crystal & symmetry & method & remark & bulk-to-shear modulus ratio & speed of longitudinal sound waves [km/s] & transverse sound velocity [km/s] & average sound velocity [km/s] & Debye temp. [K] & amorphous limit of the lattice thermal conductivity [W m-1 K-1] \\
\hline
Ba4Y2Cu5FeO14 & Cmmm, no. 65 & r2SCAN+U & - & 1.91 & 5.76 & 3.19 & 3.56 & 447 & 1.2 \\
La2RuC4 & Ibam, no. 72 & DFT-r2SCAN & metallic, and in good metals electrons carry most of the heat & 2.79 & 5.46 & 2.69 & 3.02 & 358 & 0.96 \\
Ta2MnFeIr2Zn2 & P-4m2, no. 115 & DFT-r2SCAN & metallic, and in good metals electrons carry most of the heat & 3.04 & 4.49 & 2.15 & 2.42 & 295 & 0.82 \\
C8H8Cu3Na2O16 & P-1, no. 2 & r2SCAN+rVV10 & - & 2.06 & 3.61 & 1.96 & 2.19 & 292 & 0.84 \\
Sc3ZrZn2 & P4/mmm, no. 123 & DFT-r2SCAN & metallic, and in good metals electrons carry most of the heat & 1.81 & 5.25 & 2.96 & 3.29 & 359 & 0.83 \\
CaLaPtAu & Amm2, no. 38 & DFT-r2SCAN & metallic, and in good metals electrons carry most of the heat & 2.86 & 3.32 & 1.62 & 1.82 & 185 & 0.42 \\
Zr2Te & C2/m, no. 12 & DFT-r2SCAN & metallic, and in good metals electrons carry most of the heat & 3.09 & 4.46 & 2.12 & 2.39 & 248 & 0.59 \\
CaPt2Zn5 & Immm, no. 71 & DFT-r2SCAN & metallic, and in good metals electrons carry most of the heat & 3.14 & 3.47 & 1.64 & 1.85 & 211 & 0.55 \\
YPdB4 & I4/mmm & DFT-r2SCAN & metallic, and in good metals electrons carry most of the heat & 1.64 & 7.59 & 4.40 & 4.88 & 654 & 1.8 \\
La6AgAl & I4/mmm, no. 139 & DFT-r2SCAN & metallic, and in good metals electrons carry most of the heat & 2.01 & 3.14 & 1.72 & 1.92 & 180 & 0.37 \\
NbMoC & Fdd2, no. 43 & DFT-r2SCAN & metallic, and in good metals electrons carry most of the heat & 1.91 & 7.39 & 4.10 & 4.57 & 577 & 1.6 \\
Sc2Nb & C2/m, no. 12 & DFT-r2SCAN & metallic, and in good metals electrons carry most of the heat & 2.07 & 5.37 & 2.91 & 3.25 & 346 & 0.80 \\
La2Mg3Co2Al & Cm, no. 8 & DFT-r2SCAN & metallic, and in good metals electrons carry most of the heat & 1.77 & 4.37 & 2.48 & 2.76 & 297 & 0.68 \\
HfTi3O8 & P-1, no. 2 & DFT-r2SCAN & - & 2.09 & 6.29 & 3.40 & 3.79 & 520 & 1.5 \\
Mn5ZnGa4 & P4/mmm, no. 123 & DFT-r2SCAN & metallic, and in good metals electrons carry most of the heat & 1.59 & 4.81 & 2.82 & 3.12 & 385 & 1.0 \\
Ba4CuAu3 & Pmm2, no. 25 & DFT-r2SCAN & metallic, and in good metals electrons carry most of the heat & 2.31 & 2.49 & 1.30 & 1.46 & 135 & 0.27 \\